First-principles data

r2SCAN gives orthorhombic Ni2ScZr [No. 38] a calculated bandgap energy of 0.00 eV. LDA predicts that tetragonal AuPd2Sc [No. 123] has a calculated bandgap energy of 0.00 eV. HSE06 gives rhombohedral Cu3KP2Rb2 [No. 166] a calculated bandgap energy of 2.13 eV. PBEsol predicts that a trigonal Ag2CrO2(10-10) slab [No. 164] (7.6 Å film) has a calculated bandgap energy of 0.00 eV. HSE06 gives triclinic EuNbO6SrV [No. 1] a calculated bandgap energy of 0.57 eV. r2SCAN+rVV10 predicts that a rhombohedral Hf2NiPtSi2(11-20) slab [No. 160] (8.3 Å film) has a calculated bandgap energy of 0.21 eV. HSE06 gives a random alloy of Ti0.367Zr0.633S3 [P21/m] a calculated bandgap energy of 1.64 eV. r2SCAN predicts that rhombohedral BaCuGa4Pt2 [No. 166] has a calculated bandgap energy of 0.00 eV.